DFT results

Within r2SCAN meta-GGA, BrDyO₄W [#2] is found to have a clamped-ion dielectric permittivity ε(∞) of 3.62, an ε_ionic of 5.86, an optical index n of 1.90, a birefringence of 0.093, a sub-bandgap reflectance of 0.097 and a clamped-ion polarisability of 13.9 Å³ per formula unit.
FeMn₂O₆Ta [#146] was studied in HSE06, on the structure from r²SCAN+U, where its clamped-ion dielectric permittivity ε(∞) equals 4.94.
quadruple perovskite Cr₄LaMn₃O₁₂ was studied in HSE06 hybrid DFT, where its clamped-ion dielectric permittivity ε(∞) equals 5.49, its optical index n equals 2.34, its birefringence equals 0.000, its sub-bandgap reflectance equals 0.161 and its clamped-ion polarisability equals 29.1 Å³ per formula unit.
Within r2SCAN meta-GGA, olivine GeLiO₄Sc is found to have a clamped-ion dielectric permittivity ε(∞) of 3.47, an ε_ionic of 9.63, an optical index n of 1.86, a birefringence of 0.038, a sub-bandgap reflectance of 0.091 and a clamped-ion polarisability of 8.54 Å³ per formula unit.
Within r2SCAN meta-GGA, Sr2(Se2O5)(SeO3) [P-1] is found to have a clamped-ion dielectric permittivity ε(∞) of 2.99, an ε_ionic of 5.14, an optical index n of 1.73, a birefringence of 0.165, a sub-bandgap reflectance of 0.071 and a clamped-ion polarisability of 21.0 Å³ per formula unit.